Computed values

formula & space group & functional & superconducting Tc (mu* = 0.10) [K] & superconducting Tc (mu* = 0.16) [K] \\
\hline
Ag₄BaCa & P6/mmm & DFT-r2SCAN & 0.00 & 0.00 \\
2H AlCu₃ martensite & - & DFT-r2SCAN & 0.00 & 0.00 \\
CeRh₃ & Pm-3m & DFT-r2SCAN & 0.15 & 0.00 \\
OSc₂ & I4₁/amd & DFT-r2SCAN & 0.00 & 0.00 \\
YTe2 & P4/nmm & PBEsol with spin–orbit coupling & 0.73 & 0.15 \\
Ge₄Ni₃ & C2/m & DFT-r2SCAN & 0.78 & 0.12 \\
AlCZr₃ & Cmcm & DFT-r2SCAN & 1.1 & 0.18 \\
TaW₃ & Fm-3m & PBEsol with spin–orbit coupling & 0.00 & 0.00 \\
AgBCaNi₃ & P6/mmm & DFT-r2SCAN & 0.00 & 0.00 \\
Ca2IrSi & R3m & PBEsol with spin–orbit coupling & 2.4 & 1.0 \\
GeP₃ (germanium triphosphide) & R-3m & DFT-r2SCAN & 0.58 & 0.00 \\
GaRhY & Pnma & DFT-r2SCAN & 2.4 & 0.96 \\
NZnZr₃ & Cmcm & DFT-r2SCAN & 2.5 & 0.84 \\
PtSSb & P2₁3 & PBEsol with spin–orbit coupling & 3.4 & 1.4 \\
NiP₃Si₂ & Imm2 & DFT-r2SCAN & 0.00 & 0.00 \\
A15 tungsten & - & DFT-r2SCAN & 0.00 & 0.00 \\
Ti4CN3 & Pm-3m & DFT-r2SCAN & 8.2 & 3.3 \\